First-principles data

When monoclinic Rb₂Si₂O₅ (C2/c, #15) is calculated with r²SCAN, the mean Bader charge (Rb) is 0.88 e, the mean Bader charge (Si) is 3.33 e and the mean Bader charge (O) is -1.68 e.
When orthorhombic IrGe₂ (Pnnm, #58) is calculated with r²SCAN, the mean Bader charge (Ir) is -0.79 e and the mean Bader charge (Ge) is 0.39 e.
When trigonal Na₂IrAgH₆ (P3̄m1, #164) is calculated with r²SCAN, the mean Bader charge (Na) is 0.86 e, the mean Bader charge (Ir) is 0.00 e, the mean Bader charge (Ag) is 0.24 e and the mean Bader charge (H) is -0.33 e.
We ran r2SCAN+rVV10 on C16H14N2NiO5 (P-1) and found that its mean Bader charge (N) is -1.32 e, its mean Bader charge (H) is 0.16 e, its mean Bader charge (Ni) is 1.31 e, its mean Bader charge (C) is 0.34 e and its mean Bader charge (O) is -1.26 e.
We ran r2SCAN+rVV10 on triclinic C₂₄H₂₈I₂N₄Pd (P1̄, #2) and found that its mean Bader charge (N) is -1.35 e, its mean Bader charge (H) is 0.05 e, its mean Bader charge (Pd) is 0.36 e, its mean Bader charge (C) is 0.18 e and its mean Bader charge (I) is -0.41 e.
We ran r²SCAN on Hf4MnIn3 (P4/mmm) and found that its mean Bader charge (Hf) is 0.78 e, its mean Bader charge (Mn) is -0.70 e and its mean Bader charge (In) is -0.81 e.
When monoclinic Ag₃UI₂Br₆ (C2/m, #12) is calculated with r2SCAN+U, the mean Bader charge (Ag) is 0.46 e, the mean Bader charge (U) is 2.28 e, the mean Bader charge (I) is -0.33 e and the mean Bader charge (Br) is -0.50 e.
When trigonal Ag₄ZnIn₇ (P3̄m1, #164) is calculated with r²SCAN, the mean Bader charge (Ag) is -0.25 e, the mean Bader charge (Zn) is -0.04 e and the mean Bader charge (In) is 0.15 e.
When Fr5Br2Cl3 (C2/m) is calculated with r2SCAN+rVV10, the mean Bader charge (Fr) is 0.85 e, the mean Bader charge (Br) is -0.85 e and the mean Bader charge (Cl) is -0.86 e.
When CdZn3Se4 (Amm2) is calculated with r2SCAN+rVV10, the mean Bader charge (Cd) is 0.78 e, the mean Bader charge (Zn) is 0.84 e and the mean Bader charge (Se) is -0.82 e.
When rhombohedral NiPd₄ (R3̄m, #166) is calculated with r²SCAN, the mean Bader charge (Ni) is 0.34 e and the mean Bader charge (Pd) is -0.09 e.
When orthorhombic Sr₄As₃ (Pbam, #55) is calculated with r2SCAN+rVV10, the mean Bader charge (Sr) is 1.38 e and the mean Bader charge (As) is -1.84 e.
When tetragonal MgNi₄Zn₃ (P4/mmm, #123) is calculated with r²SCAN, the mean Bader charge (Mg) is 1.58 e, the mean Bader charge (Ni) is -0.47 e and the mean Bader charge (Zn) is 0.10 e.
When orthorhombic BaSrP₂O₇ (Pnma, #62) is calculated with r²SCAN, the mean Bader charge (Ba) is 1.70 e, the mean Bader charge (Sr) is 1.70 e, the mean Bader charge (P) is 3.86 e and the mean Bader charge (O) is -1.59 e.
When monoclinic Sc₈Zn₂In (C2/m, #12) is calculated with r²SCAN, the mean Bader charge (Zn) is -2.35 e and the mean Bader charge (In) is -2.31 e.
When tetragonal La₂Ir₄GeSb₃ (P4̄m2, #115) is calculated with r²SCAN, the mean Bader charge (La) is 1.61 e, the mean Bader charge (Ir) is -1.12 e, the mean Bader charge (Ge) is 0.23 e and the mean Bader charge (Sb) is 0.34 e.
We ran r²SCAN on tetragonal LaScPt (P4/nmm, #129) and found that its mean Bader charge (La) is 1.13 e, its mean Bader charge (Sc) is 1.50 e and its mean Bader charge (Pt) is -2.63 e.
When tetragonal Th₂BeC₂ (I4/mmm, #139) is calculated with r²SCAN, the mean Bader charge (Th) is 1.82 e, the mean Bader charge (Be) is 1.40 e and the mean Bader charge (C) is -2.52 e.
When monoclinic Sc₃Zr₂NbN₆ (C2/m, #12) is calculated with r²SCAN, the mean Bader charge (Sc) is 1.80 e, the mean Bader charge (Zr) is 2.10 e, the mean Bader charge (Nb) is 1.83 e and the mean Bader charge (N) is -1.91 e.
We ran r²SCAN on HfPdAg (I4mm) and found that its mean Bader charge (Hf) is 1.74 e, its mean Bader charge (Pd) is -1.06 e and its mean Bader charge (Ag) is -0.68 e.
When monoclinic Sr₉Cu₂Zn₄O₁₄ (C2/m, #12) is calculated with r²SCAN, the mean Bader charge (Sr) is 1.56 e, the mean Bader charge (Cu) is 0.41 e, the mean Bader charge (Zn) is 1.20 e and the mean Bader charge (O) is -1.41 e.
When cubic Ra₂MnNpO₆ (Fm3̄m, #225) is calculated with r2SCAN+U, the mean Bader charge (Ra) is 1.63 e, the mean Bader charge (Mn) is 1.60 e, the mean Bader charge (Np) is 2.69 e and the mean Bader charge (O) is -1.26 e.
We ran r²SCAN on monoclinic LaRh₄O₈ (C2/m, #12) and found that its mean Bader charge (La) is 2.21 e, its mean Bader charge (Rh) is 1.41 e and its mean Bader charge (O) is -0.98 e.
When PdIr2S4 (Pnma) is calculated with r²SCAN, the mean Bader charge (Pd) is 0.37 e, the mean Bader charge (Ir) is 0.60 e and the mean Bader charge (S) is -0.40 e.